| compound | symmetry | case | theory | remark | result |
|---|---|---|---|---|---|
| cubic Cl6Cs2FeK | #225 | - | r²SCAN+U+rVV10 | - | electrons per atom (filled shells, Cs 5p) 6.0; band centre from the valence band top (filled shells, Cs 5p) -6.00 eV; electrons per atom (filled shells, K 3p) 6.0; band centre from the valence band top (filled shells, K 3p) -11.16 eV; electrons per atom (filled shells, Fe 3d) 5.7; band centre from the valence band top (filled shells, Fe 3d) -5.61 eV |
| trigonal Ag2In2MgSr | #164 | (0001) biaxial strain, ε = -0.5% | r²SCAN | doubtful | energy relative to the unstrained cell 0.630 meV/atom |
| (NH4)4NbW4O15 | P-4 | (110) surface | r²SCAN | - | surface energy 0.52 J/m² |
| monoclinic Br6CsNiV | #5 | - | r²SCAN+U+rVV10 | - | electron density of states mass 3.8 m_e; effective density of conduction states at 300 K 1.9e+20 per cm³; distance to the next conduction band of its spin 1.17 eV; distance to the conduction bottom of the other spin 1.26 eV; hole mass 17 m_e; hole density of states mass 9.4 m_e |